Simulation summary

| compound | symmetry | theory | result |
|---|---|---|---|
| Ba3In2O5Cl2 | I4/mmm | r2SCAN | n(Ba 5p) per atom summed over filled states 5.9; mean energy of the filled barium 5p states measured from the valence band edge -11.18 eV; n(In 5s) per atom summed over filled states 0.6; mean energy of the filled indium 5s states measured from the valence band edge -5.12 eV; n(In 5p) per atom summed over filled states 0.8; mean energy of the filled indium 5p states measured from the valence band edge -3.03 eV |
| LaWMoSi2C | Pmmm | r2SCAN | n(La 5d) per atom summed over filled states 2.2; lanthanum 5d band centre (filled states only, Fermi level at zero) -3.40 eV; n(La 4f) per atom summed over filled states 0.2; lanthanum 4f band centre (filled states only, Fermi level at zero) -1.73 eV; n(W 5d) per atom summed over filled states 5.0; tungsten 5d band centre (filled states only, Fermi level at zero) -3.21 eV |
| Hf2TiNiPd3As4 | Pm | r2SCAN | n(Hf 5d) per atom summed over filled states 3.1; hafnium 5d band centre (filled states only, Fermi level at zero) -3.24 eV; n(Ti 3d) per atom summed over filled states 2.9; titanium 3d band centre (filled states only, Fermi level at zero) -2.30 eV; n(Ni 3d) per atom summed over filled states 8.9; nickel 3d band centre (filled states only, Fermi level at zero) -2.13 eV |
| C6H6N2O4S | P21 | r2SCAN+rVV10 | n(C 2p) per atom summed over filled states 2.9; mean energy of the filled carbon 2p states measured from the valence band edge -4.11 eV; n(H 1s) per atom summed over filled states 0.6; mean energy of the filled hydrogen 1s states measured from the valence band edge -5.63 eV; n(O 2p) per atom summed over filled states 4.6; mean energy of the filled oxygen 2p states measured from the valence band edge -2.71 eV |
| Zr2Co5GaB2 | P4/mbm | r2SCAN | n(Ga 4p) per atom summed over filled states 2.6; gallium 4p band centre (filled states only, Fermi level at zero) -3.57 eV; n(B 2p) per atom summed over filled states 2.7; boron 2p band centre (filled states only, Fermi level at zero) -4.22 eV |
| PuRu3B2 | P6/mmm | r2SCAN | n(B 2p) per atom summed over filled states 2.3; boron 2p band centre (filled states only, Fermi level at zero) -3.84 eV |
| FeNi2PdPt | P21/m | r2SCAN | n(Fe 3d) per atom summed over filled states 6.5; iron 3d band centre (filled states only, Fermi level at zero) -3.67 eV; n(Ni 3d) per atom summed over filled states 8.8; nickel 3d band centre (filled states only, Fermi level at zero) -2.30 eV; n(Pd 4d) per atom summed over filled states 9.3; palladium 4d band centre (filled states only, Fermi level at zero) -3.31 eV |
| Bi2InCrO6 | P21/c | r2SCAN+U | n(Bi 6s) per atom summed over filled states 1.8; mean energy of the filled bismuth 6s states measured from the valence band edge -8.82 eV; n(Bi 6p) per atom summed over filled states 1.3; mean energy of the filled bismuth 6p states measured from the valence band edge -4.38 eV; n(In 5s) per atom summed over filled states 0.5; mean energy of the filled indium 5s states measured from the valence band edge -6.38 eV |
| Mn3PtS8 | R-3m | r2SCAN+rVV10 | n(Mn 3d) per atom summed over filled states 5.2; mean energy of the filled manganese 3d states measured from the valence band edge -3.41 eV; n(Pt 5d) per atom summed over filled states 8.1; mean energy of the filled platinum 5d states measured from the valence band edge -4.24 eV; n(S 3p) per atom summed over filled states 4.5; mean energy of the filled sulfur 3p states measured from the valence band edge -3.10 eV |
| Ba2PuAmO6 | Immm | r2SCAN+U | n(Ba 5p) per atom summed over filled states 5.9; mean energy of the filled barium 5p states measured from the valence band edge -13.12 eV; n(Pu 6d) per atom summed over filled states 1.5; mean energy of the filled plutonium 6d states measured from the valence band edge -4.19 eV; n(Pu 5f) per atom summed over filled states 4.8; mean energy of the filled plutonium 5f states measured from the valence band edge -1.82 eV |
| Cs5TlPb8 | R-3m | r2SCAN | n(Pb 6s) per atom summed over filled states 1.7; mean energy of the filled lead 6s states measured from the valence band edge -7.95 eV; n(Pb 6p) per atom summed over filled states 2.6; mean energy of the filled lead 6p states measured from the valence band edge -1.57 eV |
| Co3Ga | P63/mmc | r2SCAN | n(Co 3d) per atom summed over filled states 7.8; cobalt 3d band centre (filled states only, Fermi level at zero) -2.79 eV; n(Ga 4s) per atom summed over filled states 1.3; gallium 4s band centre (filled states only, Fermi level at zero) -7.97 eV; n(Ga 4p) per atom summed over filled states 2.8; gallium 4p band centre (filled states only, Fermi level at zero) -4.32 eV |
| C4H12CuN2O4 | P21/c | r2SCAN+rVV10 | n(N 2p) per atom summed over filled states 4.4; mean energy of the filled nitrogen 2p states measured from the valence band edge -6.07 eV; n(H 1s) per atom summed over filled states 0.5; mean energy of the filled hydrogen 1s states measured from the valence band edge -6.29 eV; n(Cu 3d) per atom summed over filled states 9.3; mean energy of the filled copper 3d states measured from the valence band edge -2.19 eV |
| K3La3CeSe8 | R-3m | r2SCAN+rVV10 | n(K 3p) per atom summed over filled states 6.0; mean energy of the filled potassium 3p states measured from the valence band edge -12.66 eV; n(La 5d) per atom summed over filled states 1.7; n(La 4f) per atom summed over filled states 0.2; mean energy of the filled lanthanum 4f states measured from the valence band edge -0.53 eV; n(Ce 5d) per atom summed over filled states 2.1 |
| Ta3MoMn2 | P4/mmm | r2SCAN | n(Ta 5d) per atom summed over filled states 4.0; tantalum 5d band centre (filled states only, Fermi level at zero) -2.55 eV; n(Mo 4d) per atom summed over filled states 5.4; molybdenum 4d band centre (filled states only, Fermi level at zero) -2.24 eV; n(Mn 3d) per atom summed over filled states 5.9; manganese 3d band centre (filled states only, Fermi level at zero) -1.77 eV |
| MgGaSn2 | P4/mmm | r2SCAN | n(Sn 5p) per atom summed over filled states 2.7; tin 5p band centre (filled states only, Fermi level at zero) -3.35 eV |
| KBaInSb2 | C2/m | r2SCAN+rVV10 | n(K 3p) per atom summed over filled states 6.0; mean energy of the filled potassium 3p states measured from the valence band edge -14.75 eV; n(Ba 5p) per atom summed over filled states 6.0; mean energy of the filled barium 5p states measured from the valence band edge -13.70 eV; n(In 5s) per atom summed over filled states 1.2; mean energy of the filled indium 5s states measured from the valence band edge -5.64 eV |
| Y3HfSb4 | P2/c | r2SCAN+rVV10 | n(Y 4d) per atom summed over filled states 2.1; n(Hf 5d) per atom summed over filled states 2.9; hafnium 5d band centre (filled states only, Fermi level at zero) -3.03 eV; n(Sb 5s) per atom summed over filled states 1.5; antimony 5s band centre (filled states only, Fermi level at zero) -9.83 eV; n(Sb 5p) per atom summed over filled states 3.9 |
| AgAsF6 | R-3 | r2SCAN | n(F 2p) per atom summed over filled states 5.6; mean energy of the filled fluorine 2p states measured from the valence band edge -4.33 eV |
| Y3IrCu2Al3 | P-62m | r2SCAN | n(Y 4d) per atom summed over filled states 2.1; yttrium 4d band centre (filled states only, Fermi level at zero) -2.13 eV; n(Ir 5d) per atom summed over filled states 8.1; iridium 5d band centre (filled states only, Fermi level at zero) -2.83 eV; n(Cu 3d) per atom summed over filled states 9.7; copper 3d band centre (filled states only, Fermi level at zero) -3.36 eV |
| TiVWAl | F-43m | r2SCAN | n(Ti 3d) per atom summed over filled states 2.9; titanium 3d band centre (filled states only, Fermi level at zero) -2.04 eV; n(V 3d) per atom summed over filled states 3.9; vanadium 3d band centre (filled states only, Fermi level at zero) -1.85 eV; n(W 5d) per atom summed over filled states 5.1; tungsten 5d band centre (filled states only, Fermi level at zero) -2.28 eV |
| LaTiSi3 | P63/mmc | r2SCAN | n(La 5d) per atom summed over filled states 2.3; lanthanum 5d band centre (filled states only, Fermi level at zero) -3.31 eV; n(La 4f) per atom summed over filled states 0.2; lanthanum 4f band centre (filled states only, Fermi level at zero) -1.66 eV; n(Ti 3d) per atom summed over filled states 3.0; titanium 3d band centre (filled states only, Fermi level at zero) -1.74 eV |
| TeSe3O9 | Cc | r2SCAN | n(O 2p) per atom summed over filled states 4.8; mean energy of the filled oxygen 2p states measured from the valence band edge -2.75 eV |
| Na2SiAs2 | Ibam | r2SCAN | n(Si 3p) per atom summed over filled states 2.5; n(As 4s) per atom summed over filled states 1.7; mean energy of the filled arsenic 4s states measured from the valence band edge -10.15 eV; n(As 4p) per atom summed over filled states 4.1; mean energy of the filled arsenic 4p states measured from the valence band edge -2.24 eV |